Formula & Symmetry & Method & Remark & Result \\
\hline
Zr₃Te₂Se & R32 & DFT (PBEsol) & - & unit cell volume (hexagonal axes) 396.9 Å³; number of formula units Z 3 \\
MgCd₂S₃ & P3̄m1 & PET-OMAD-S (machine-learned potential) & - & unit cell volume (Z = 1) 113.8 Å³; volume per atom 18.97 Å³ \\
Pb₂O₃ & P2₁/c & r²SCAN+rVV10 & - & unit cell volume (20 atoms) 306.8 Å³; volume per atom 15.34 Å³ \\
ordered Zn₀.₅Hg₀.₅S₀.₅Te₀.₅ & P3m1 & DFT (r2SCAN) & - & unit cell volume 109.0 Å³; number of atoms in the cell 4; volume per atom 27.26 Å³ \\
ZnCd₃S₄ & Cm & DFT (PBE) & - & cell volume V 397.9 Å³; number of formula units Z 2 \\
Y₄NbV₃Si₄ & I4̄2m & DFT (r2SCAN) & doubtful & unit cell volume (Z = 2) 470.4 Å³ \\
GeBiSbSe₄ & I4̄m2 & DFT (PBEsol) & - & unit-cell volume 364.7 Å³; number of formula units Z 2; volume per atom 26.05 Å³ \\
Zr7Mo & I4/mmm & DFT (r2SCAN) & - & unit-cell volume (16 atoms) 349.6 Å³ \\
WAl₃ & Pm3̄m & DFT (PBEsol) & - & unit cell volume (4 atoms) 59.85 Å³ \\
Ca₇Ge₂NbN₉ & P2₁/m & DFT (r2SCAN) & - & unit cell volume (Z = 2) 552.9 Å³; volume per atom 14.55 Å³ \\
Y₂Ge₂O₇ & P2₁/m & DFT (r2SCAN) & - & cell volume V (Z = 2) 301.6 Å³ \\
Al2AsSb & P-4m2 & DFT (PBEsol) & - & volume of the conventional unit cell 105.3 Å³; number of formula units Z 1 \\
Sr₂Cu₃O₄Cl₂ & I4/mmm & r²SCAN+U & - & unit cell volume 378.0 Å³; number of atoms in the cell 22 \\
VIrRhCo & P2/m & hybrid DFT (HSE06) & - & unit cell volume (4 atoms) 49.89 Å³; volume per atom 12.47 Å³ \\
TaWGe₄ & P4/mmm & RPBE & - & unit cell volume (Z = 1) 97.00 Å³ \\
ordered BiI₀.₅Br₀.₅ & C2/m & r²SCAN+D3(BJ) & - & unit cell volume (16 atoms) 615.2 Å³ \\
LiCa₂MnH₆ & Fm3̄m & DFT (r2SCAN) & - & volume of the unit cell 360.4 Å³; number of formula units Z 4; volume per atom 9.010 Å³ \\
Mn2Ni4GaGe & C2/m & DFT (r2SCAN) & - & cell volume 191.7 Å³; number of atoms in the cell 16 \\
CuIn₃P₂S₂ & P4̄m2 & DFT (PBEsol) & - & unit cell volume (Z = 1) 184.3 Å³ \\
BaInGeH & P3m1 & hybrid DFT (HSE06) & - & conventional cell volume 95.57 Å³; number of formula units Z 1 \\
BaSc₂OF₆ & Amm2 & DFT (r2SCAN) & - & unit-cell volume (Z = 4) 557.6 Å³; volume per atom 13.94 Å³ \\
Ti₆IrN & P1̄ & DFT (r2SCAN) & - & cell volume V 118.7 Å³; number of atoms in the cell 8 \\
CdHgSSe & R3m & PW91 & - & cell volume V (hexagonal axes) 331.5 Å³; number of formula units Z 3; volume per atom 27.62 Å³ \\
BaSrBiI & R3m & DFT (r2SCAN) & - & unit cell volume (hexagonal axes) 532.5 Å³; number of formula units Z 3; volume per atom 44.37 Å³ \\
IrPd₂AgO₆ & R3 & SevenNet-0 (machine-learned potential) & - & volume of the conventional unit cell (hexagonal axes, 30 atoms) 362.5 Å³ \\
CsBiMgSe₃ & Cmcm & r²SCANh & - & unit-cell volume (24 atoms) 787.9 Å³ \\
BiCdO₂I & Cmcm & hybrid DFT (HSE06) & - & conventional cell volume 427.6 Å³; number of formula units Z 4 \\
ordered Na₀.₅Li₀.₅AgTe & Pmn2₁ & r²SCAN+rVV10 & - & unit-cell volume 282.4 Å³; number of atoms in the cell 12; volume per atom 23.53 Å³ \\
Y3Co2In & P4/mmm & DFT (r2SCAN) & - & cell volume (Z = 1) 132.0 Å³ \\
Y2TaNbO8 & C2 & PW91 & - & cell volume V 300.9 Å³; number of formula units Z 2; volume per atom 12.54 Å³ \\
cubic perovskite SrTaO3 & Pm-3m & DFT (r2SCAN) & - & unit cell volume (5 atoms) 65.83 Å³ \\
ordered GeS₀.₅Se₁.₅ & Cm & PET-MAD-S 1.6+D3(BJ) (machine-learned potential) & - & conventional cell volume 343.4 Å³; number of atoms in the cell 12 \\